Simulation summary

| crystal | space group | method | reflectance (450 nm) [%] | reflectance (550 nm) [%] | reflectance (633 nm) [%] | reflectance (650 nm) [%] |
|---|---|---|---|---|---|---|
| HfNb15 | Pm-3m | r²SCAN | 56 | 51 | 54 | 56 |
| Zr3PN | Cmcm | r²SCAN | 49 | 54 | 55 | 56 |